When a Pt self-interstitial (Pt(i)) in antifluorite Cl6K2Pt is calculated with r²SCAN+rVV10 with HSE06 band edges (remark: further charges may be stable), the emission width at 300 K (electron capture at charge +2) is 0.40 eV. We ran r²SCAN with HSE06 band edges on a N dopant on an O site (N(O)) in tetragonal Au2CaO4 [I4_1/a] and found that its emission width at 300 K (hole capture at charge -1) is 0.36 eV. When the Cd vacancy (V(Cd)) in orthorhombic CdCsHoTe3 [Cmcm] is calculated with r²SCAN+rVV10 with HSE06 band edges, the emission width at 300 K (electron capture at charge -1) is 0.40 eV. When a vanadium dopant on a Sn site in tetragonal As4BeMgSn2 [I-4] (2d site at (0, 0.5, 0.75)) is calculated with r²SCAN+rVV10 with HSE06 band edges, the emission width at 300 K (electron capture at charge 0) is 0.22 eV. When a Mg dopant on a Sc site (Mg(Sc)) in trigonal AlO6ScTe [P-31c] is calculated with r²SCAN with HSE06 band edges (remark: further charges may be stable), the emission width at 300 K (electron capture at charge 0) is 0.73 eV. When an As-on-In antisite defect (As(In)) in orthorhombic AsInS3 [Pnma] is calculated with r²SCAN+rVV10 with HSE06 band edges (remark: further charges may be stable), the emission width at 300 K (electron capture at charge +1) is 0.34 eV. When a Sn dopant on an As site (Sn(As)) in monoclinic AgAs3K2Se6 [P2_1/c] (4e Wyckoff site, (x, y, z) = (0.39, 0.17, 0.51)) is calculated with r²SCAN+rVV10 with HSE06 band edges, the emission width at 300 K (electron capture at charge 0) is 0.28 eV. We ran r²SCAN with HSE06 band edges on S vacancy in BaYAuS3 [Cmcm] (site 8f at 0 0.37 0.55) (remark: further charges may be stable; By its imaginary polar vibration the perfect crystal would distort at 0 K, and these numbers are for the undistorted form) and found that its emission width at 300 K (electron capture at charge +2) is 0.55 eV.